DFT results

compound, space group, system, method, remark, result
orthorhombic Y2PdSi3, Fmmm, -, DFT-r2SCAN, -, modulus of rigidity 69.5 GPa; elastic modulus 172 GPa; Poisson ratio (ν) 0.24; mass density 5.24 g/cm^3; bulk modulus (K) 105 GPa; universal elastic anisotropy index 0.26
triclinic Se4I4Br3Cl, P1, -, DFT (LDA), doubtful: it includes the strain energy of another functional's geometry, "E_mix (ref. SeICl and SeIBr, both P1) 3.693 meV atom⁻¹"
triclinic C30H40S8, P-1, -, r2SCAN+rVV10, -, E(VB) − E(VB−1) 0.22 eV
rhombohedral LaVAl2, R-3m, -, DFT-r2SCAN, -, maximum local magnetic moment 2.67 μ_B; magnetization 0.44 T; spin polarization ratio at the Fermi energy (absolute value) 9 %; min(E_non-FM) − EFM 75 meV per magnetic atom
hexagonal Mg3Ir2PtIn3, P-62m, "(10-10) surface plane, 6.6-Å-thick slab", DFT-HSE06, doubtful, N(E) within ~0.2 eV of EF 0.438 states/eV per atom
tetragonal FeCo2AuN, P4/mmm, -, DFT-r2SCAN, -, bulk modulus B0 206 GPa
Cs2KUF8, I-4m2, -, r2SCAN+U, -, principal EFG component Vzz at the K site -0.47 ×10²¹ V/m²; asymmetry parameter of the electric field gradient at K 0.00; magnitude of e²qQ/h at the K site 0.689 MHz; highest-frequency K NQR line 0.344 MHz; principal EFG component Vzz at the F site 6.08 ×10²¹ V/m²; asymmetry parameter of the electric field gradient at F 0.17
BaZn4Sn12, Im-3, -, DFT-r2SCAN, -, calculated SOC-corrected band gap 0.00 eV
monoclinic Y6PTe3S2, C2/m, -, r2SCAN+rVV10, -, ε′(633 nm) 4.3; imaginary part of the dielectric constant at a wavelength of 633 nm 13
orthorhombic potassium metaarsenate, P212121, "(010) surface plane, outermost layer O, subsurface O", DFT-r2SCAN, -, energy of occupied surface states above the valence band maximum 0.98 eV; mean of the two principal surface stresses (tension positive) -0.1 N/m
tetragonal Pt2Pd3Cu, P4/mmm, "(101) surface plane, 10.7-Å-thick slab", DFT-PBEsol, -, calculated band gap Eg 0.00 eV
F-43m CdS(110) on F-43m GaSb(110), -, -, r2SCAN+rVV10 with HSE06 band edges, -, valence band offset (CdS relative to GaSb) -1.93 eV; conduction band offset (CdS relative to GaSb) -0.43 eV
tetragonal CrMn2Pt, P4/mmm, -, DFT-r2SCAN, -, (ρλ)_max (worst transport axis) 19.7 ×10⁻¹⁶ Ω m²; charge-current spin polarization Pj -31 %
YbBr2, Pnnm, "(010) surface, 13.5 Å film", DFT-PBEsol, 4f levels left out, E_vac − E_CBM 2.94 eV
trigonal MgPdF6, P-31c, -, DFT-r2SCAN, -, high-frequency dielectric constant 2.79; ionic dielectric constant 2.34; refractive index 1.67; refractive index anisotropy (Δn) 0.011; R (below Eg) 0.063; electronic polarisability 8.37 Å³ per formula unit
Tl3U2NpSe6, C2/m, -, r2SCAN+rVV10, -, net magnetization 0.83 μB per atom